formula	space group	theory	magnetisation μ0M [T]
HfCr₂MgS₆	R3, #146	r2SCAN meta-GGA	0.37